Laboratory data

In the laboratory, U shows a Sommerfeld coefficient of 11 mJ/(mol K²).

According to lab measurements, PuPd3 (Pm-3m, AuCu3 type) has a Sommerfeld coefficient of 71.2 mJ/(mol K²).